Task: estimate the HSE06 result for CrMnSb2O8 [Cmmm] (+2.25% shear strain between [010] and [100]).
Answer: maximum atom-resolved spin moment 3.769 Bohr magnetons